{"compound": "CaMgGaP2", "space_group": "R-3m", "method": "r2SCAN+rVV10", "cell volume V (hexagonal axes, Z = 6) [Å³]": 634.8}
{"compound": "BaSrFe4Se8", "space_group": "P4/m", "method": "PBEsol", "remark": "not the ground state", "unit cell volume [Å³]": 302.3, "number of formula units Z": 1}